- tetragonal Hf2Ti2N3 in I4/mmm, tetragonal: DFT-r2SCAN unit-cell volume (14 atoms) 170.0 Å³